DFT results

In3AlP4 (space group P-43m), electrons
functional: HSE06+SOC
thermoelectric power (TEP) at 900 K with doping of 1e+18 per cubic centimetre: -414 μV/K
thermoelectric power (TEP) at 900 K with doping of 1e+19 per cubic centimetre: -233 μV/K
thermoelectric power (TEP) at 900 K with doping of 1e+20 per cubic centimetre: -153 μV/K

SrBi2ZrO6 (space group No. 146), holes in the valence band
functional: r²SCAN+SOC
remark: The holes are so heavy that they may hop rather than move in bands, which the calculation assumes
thermoelectric power (TEP) at 900 K with doping of 1e+18 per cubic centimetre: 813 μV/K
thermoelectric power (TEP) at 900 K with doping of 1e+19 per cubic centimetre: 614 μV/K
thermoelectric power (TEP) at 900 K with doping of 1e+20 per cubic centimetre: 416 μV/K
thermoelectric power (TEP) at 900 K with doping of 1e+21 per cubic centimetre: 213 μV/K

Ca11Al14O32 (space group No. 5), holes in the valence band
functional: r²SCAN+SOC
remark: The holes are so heavy that they may hop rather than move in bands, which the calculation assumes
thermoelectric power (TEP) at 900 K with doping of 1e+18 per cubic centimetre: 800 μV/K
thermoelectric power (TEP) at 900 K with doping of 1e+19 per cubic centimetre: 602 μV/K
thermoelectric power (TEP) at 900 K with doping of 1e+20 per cubic centimetre: 404 μV/K
thermoelectric power (TEP) at 900 K with doping of 1e+21 per cubic centimetre: 215 μV/K

LuIr3B2 (space group No. 191), electrons in the conduction band
functional: r²SCAN+SOC
remark: The undoped crystal's own electrons and holes change the coefficient by 10 μV/K or more up to 10²¹ per cm³ at 300 K, up to 10²¹ at 600 K and up to 10²¹ at 900 K, and the second set's often at heavier doping and lower temperature too. Those values hang on the overlap, and on giving electrons and holes the same relaxation time. r2SCAN can close a real gap
thermoelectric power (TEP) at 900 K with doping of 1e+18 per cubic centimetre: -29 μV/K
thermoelectric power (TEP) at 900 K with doping of 1e+19 per cubic centimetre: -29 μV/K
thermoelectric power (TEP) at 900 K with doping of 1e+20 per cubic centimetre: -29 μV/K
thermoelectric power (TEP) at 900 K with doping of 1e+21 per cubic centimetre: -29 μV/K

SrYAgSeS2 (space group No. 63), holes in the valence band
functional: r²SCAN+SOC
thermoelectric power (TEP) at 900 K with doping of 1e+18 per cubic centimetre: 706 μV/K
thermoelectric power (TEP) at 900 K with doping of 1e+19 per cubic centimetre: 508 μV/K
thermoelectric power (TEP) at 900 K with doping of 1e+20 per cubic centimetre: 313 μV/K
thermoelectric power (TEP) at 900 K with doping of 1e+21 per cubic centimetre: 131 μV/K

In2AlF9 (space group No. 150), electrons in the conduction band
functional: HSE06+SOC
thermoelectric power (TEP) at 900 K with doping of 1e+18 per cubic centimetre: -551 μV/K
thermoelectric power (TEP) at 900 K with doping of 1e+19 per cubic centimetre: -354 μV/K
thermoelectric power (TEP) at 900 K with doping of 1e+20 per cubic centimetre: -170 μV/K

Th2Re2Si2C (space group No. 12), holes in the valence band
functional: r²SCAN+SOC
remark: The undoped crystal's own electrons and holes change the coefficient by 10 μV/K or more up to 10²¹ per cm³ at 300 K, up to 10²¹ at 600 K and up to 10²¹ at 900 K, and the second set's often at heavier doping and lower temperature too. Those values, of which some even have their sign reversed, hang on the overlap, and on giving electrons and holes the same relaxation time. r2SCAN can close a real gap. HSE06 gives these bands no gap
thermoelectric power (TEP) at 900 K with doping of 1e+18 per cubic centimetre: -7 μV/K
thermoelectric power (TEP) at 900 K with doping of 1e+19 per cubic centimetre: -6 μV/K
thermoelectric power (TEP) at 900 K with doping of 1e+20 per cubic centimetre: -4 μV/K
thermoelectric power (TEP) at 900 K with doping of 1e+21 per cubic centimetre: 21 μV/K

LaTiNbO6 (space group No. 5), holes in the valence band
functional: HSE06+SOC
thermoelectric power (TEP) at 900 K with doping of 1e+18 per cubic centimetre: 842 μV/K
thermoelectric power (TEP) at 900 K with doping of 1e+19 per cubic centimetre: 644 μV/K
thermoelectric power (TEP) at 900 K with doping of 1e+20 per cubic centimetre: 446 μV/K
thermoelectric power (TEP) at 900 K with doping of 1e+21 per cubic centimetre: 252 μV/K

Cs2HfI6 (space group Fm-3m), holes
functional: HSE06+SOC
thermoelectric power (TEP) at 900 K with doping of 1e+18 per cubic centimetre: 767 μV/K
thermoelectric power (TEP) at 900 K with doping of 1e+19 per cubic centimetre: 569 μV/K
thermoelectric power (TEP) at 900 K with doping of 1e+20 per cubic centimetre: 372 μV/K
thermoelectric power (TEP) at 900 K with doping of 1e+21 per cubic centimetre: 182 μV/K

NaGaO2 (space group Pna21), holes
functional: r²SCAN+SOC
thermoelectric power (TEP) at 900 K with doping of 1e+18 per cubic centimetre: 886 μV/K
thermoelectric power (TEP) at 900 K with doping of 1e+19 per cubic centimetre: 688 μV/K
thermoelectric power (TEP) at 900 K with doping of 1e+20 per cubic centimetre: 490 μV/K
thermoelectric power (TEP) at 900 K with doping of 1e+21 per cubic centimetre: 294 μV/K

K2Pt(IO3)6 (space group R-3), electrons
functional: HSE06+SOC
remark: The electrons are so heavy that they may hop rather than move in bands, which the calculation assumes
thermoelectric power (TEP) at 900 K with doping of 1e+18 per cubic centimetre: -841 μV/K
thermoelectric power (TEP) at 900 K with doping of 1e+19 per cubic centimetre: -642 μV/K
thermoelectric power (TEP) at 900 K with doping of 1e+20 per cubic centimetre: -444 μV/K
thermoelectric power (TEP) at 900 K with doping of 1e+21 per cubic centimetre: -247 μV/K

Zr2Ni2InSb (space group I-42d), holes
functional: r²SCAN+SOC
remark: The undoped crystal's own electrons and holes change the coefficient by 10 μV/K or more up to 10¹⁹ per cm³ at 600 K and up to 10²⁰ at 900 K, and the second set's often at heavier doping and lower temperature too. Those values, of which some even have their sign reversed, hang on the gap, and on giving electrons and holes the same relaxation time. HSE06 gives these bands a gap of 0.58 eV
thermoelectric power (TEP) at 900 K with doping of 1e+18 per cubic centimetre: -198 μV/K
thermoelectric power (TEP) at 900 K with doping of 1e+19 per cubic centimetre: -91 μV/K
thermoelectric power (TEP) at 900 K with doping of 1e+20 per cubic centimetre: 342 μV/K
thermoelectric power (TEP) at 900 K with doping of 1e+21 per cubic centimetre: 210 μV/K

BiInSe3 (space group R3m), holes
functional: HSE06+SOC
thermoelectric power (TEP) at 900 K with doping of 1e+18 per cubic centimetre: 256 μV/K
thermoelectric power (TEP) at 900 K with doping of 1e+19 per cubic centimetre: 378 μV/K
thermoelectric power (TEP) at 900 K with doping of 1e+20 per cubic centimetre: 216 μV/K
thermoelectric power (TEP) at 900 K with doping of 1e+21 per cubic centimetre: 115 μV/K

K2ScSi4O10F (space group No. 87), electrons in the conduction band
functional: r²SCAN+SOC
thermoelectric power (TEP) at 900 K with doping of 1e+18 per cubic centimetre: -564 μV/K
thermoelectric power (TEP) at 900 K with doping of 1e+19 per cubic centimetre: -367 μV/K
thermoelectric power (TEP) at 900 K with doping of 1e+20 per cubic centimetre: -184 μV/K
thermoelectric power (TEP) at 900 K with doping of 1e+21 per cubic centimetre: -81 μV/K

YB2C2 (space group No. 127), holes in the valence band
functional: HSE06+SOC
thermoelectric power (TEP) at 900 K with doping of 1e+18 per cubic centimetre: -12 μV/K
thermoelectric power (TEP) at 900 K with doping of 1e+19 per cubic centimetre: -12 μV/K
thermoelectric power (TEP) at 900 K with doping of 1e+20 per cubic centimetre: -12 μV/K
thermoelectric power (TEP) at 900 K with doping of 1e+21 per cubic centimetre: -13 μV/K

ordered Mg0.2Hg0.8Se (space group No. 119), holes in the valence band
functional: r²SCAN+SOC
remark: The undoped crystal's own electrons and holes change the coefficient by 10 μV/K or more up to 10¹⁹ per cm³ at 300 K, up to 10²⁰ at 600 K and up to 10²⁰ at 900 K, and the second set's often at heavier doping and lower temperature too. Those values, of which some even have their sign reversed, hang on the gap, and on giving electrons and holes the same relaxation time. r2SCAN can close a real gap. HSE06 gives these bands a gap of 0.32 eV
thermoelectric power (TEP) at 900 K with doping of 1e+18 per cubic centimetre: -71 μV/K
thermoelectric power (TEP) at 900 K with doping of 1e+19 per cubic centimetre: -40 μV/K
thermoelectric power (TEP) at 900 K with doping of 1e+20 per cubic centimetre: 181 μV/K
thermoelectric power (TEP) at 900 K with doping of 1e+21 per cubic centimetre: 125 μV/K

BaTa2N4 (space group No. 9), electrons in the conduction band
functional: r²SCAN+SOC
thermoelectric power (TEP) at 900 K with doping of 1e+18 per cubic centimetre: -780 μV/K
thermoelectric power (TEP) at 900 K with doping of 1e+19 per cubic centimetre: -581 μV/K
thermoelectric power (TEP) at 900 K with doping of 1e+20 per cubic centimetre: -383 μV/K
thermoelectric power (TEP) at 900 K with doping of 1e+21 per cubic centimetre: -189 μV/K

BiSb7Te12 (space group C2/m), holes
functional: r²SCAN+SOC
remark: The undoped crystal's own electrons and holes change the coefficient by 10 μV/K or more up to 10¹⁸ per cm³ at 300 K, up to 10¹⁹ at 600 K and up to 10²⁰ at 900 K, and the second set's often at heavier doping and lower temperature too. Those values hang on the gap, and on giving electrons and holes the same relaxation time. r2SCAN usually makes a gap too narrow. In the DFT code and without spin-orbit coupling, HSE06 gives these bands a gap of 0.48 eV
thermoelectric power (TEP) at 900 K with doping of 1e+18 per cubic centimetre: 49 μV/K
thermoelectric power (TEP) at 900 K with doping of 1e+19 per cubic centimetre: 77 μV/K
thermoelectric power (TEP) at 900 K with doping of 1e+20 per cubic centimetre: 180 μV/K
thermoelectric power (TEP) at 900 K with doping of 1e+21 per cubic centimetre: 73 μV/K

pyrite-type PdSb2, holes in the valence band
functional: r²SCAN+SOC
remark: The undoped crystal's own electrons and holes change the coefficient by 10 μV/K or more up to 10²¹ per cm³ at 300 K, up to 10²¹ at 600 K and up to 10²¹ at 900 K, and the second set's often at heavier doping and lower temperature too. Those values hang on the overlap, and on giving electrons and holes the same relaxation time. HSE06 gives these bands no gap
thermoelectric power (TEP) at 900 K with doping of 1e+18 per cubic centimetre: 25 μV/K
thermoelectric power (TEP) at 900 K with doping of 1e+19 per cubic centimetre: 25 μV/K
thermoelectric power (TEP) at 900 K with doping of 1e+20 per cubic centimetre: 26 μV/K
thermoelectric power (TEP) at 900 K with doping of 1e+21 per cubic centimetre: 29 μV/K

Ca2AsI (space group No. 166), holes in the valence band
functional: r²SCAN+SOC
thermoelectric power (TEP) at 900 K with doping of 1e+18 per cubic centimetre: 763 μV/K
thermoelectric power (TEP) at 900 K with doping of 1e+19 per cubic centimetre: 565 μV/K
thermoelectric power (TEP) at 900 K with doping of 1e+20 per cubic centimetre: 373 μV/K
thermoelectric power (TEP) at 900 K with doping of 1e+21 per cubic centimetre: 210 μV/K

La2Ni5C3 (space group No. 127), electrons in the conduction band
functional: r²SCAN+SOC
remark: The undoped crystal's own electrons and holes change the coefficient by 10 μV/K or more up to 10²¹ per cm³ at 300 K, up to 10²¹ at 600 K and up to 10²¹ at 900 K, and the second set's often at heavier doping and lower temperature too. Those values, of which some even have their sign reversed, hang on the overlap, and on giving electrons and holes the same relaxation time. r2SCAN can close a real gap
thermoelectric power (TEP) at 900 K with doping of 1e+18 per cubic centimetre: 21 μV/K
thermoelectric power (TEP) at 900 K with doping of 1e+19 per cubic centimetre: 20 μV/K
thermoelectric power (TEP) at 900 K with doping of 1e+20 per cubic centimetre: 16 μV/K
thermoelectric power (TEP) at 900 K with doping of 1e+21 per cubic centimetre: -28 μV/K

KPt2S3 (space group No. 166), holes in the valence band
functional: r²SCAN+SOC
remark: The undoped crystal's own electrons and holes change the coefficient by 10 μV/K or more up to 10¹⁸ per cm³ at 900 K, and the second set's often at heavier doping and lower temperature too. Those values hang on the gap, and on giving electrons and holes the same relaxation time. r2SCAN usually makes a gap too narrow. HSE06 gives these bands a gap of 2.03 eV
thermoelectric power (TEP) at 900 K with doping of 1e+18 per cubic centimetre: 608 μV/K
thermoelectric power (TEP) at 900 K with doping of 1e+19 per cubic centimetre: 580 μV/K
thermoelectric power (TEP) at 900 K with doping of 1e+20 per cubic centimetre: 383 μV/K
thermoelectric power (TEP) at 900 K with doping of 1e+21 per cubic centimetre: 188 μV/K

Ag2CdSnS4 (space group Pc), electrons
functional: HSE06+SOC
thermoelectric power (TEP) at 900 K with doping of 1e+18 per cubic centimetre: -420 μV/K
thermoelectric power (TEP) at 900 K with doping of 1e+19 per cubic centimetre: -230 μV/K
thermoelectric power (TEP) at 900 K with doping of 1e+20 per cubic centimetre: -85 μV/K

ScInS2 (space group No. 166), holes in the valence band
functional: r²SCAN+SOC
remark: The undoped crystal's own electrons and holes change the coefficient by 10 μV/K or more up to 10¹⁸ per cm³ at 600 K and up to 10¹⁹ at 900 K, and the second set's often at heavier doping and lower temperature too. Those values hang on the gap, and on giving electrons and holes the same relaxation time. r2SCAN usually makes a gap too narrow. HSE06 gives these bands a gap of 0.82 eV
thermoelectric power (TEP) at 900 K with doping of 1e+18 per cubic centimetre: 210 μV/K
thermoelectric power (TEP) at 900 K with doping of 1e+19 per cubic centimetre: 302 μV/K
thermoelectric power (TEP) at 900 K with doping of 1e+20 per cubic centimetre: 146 μV/K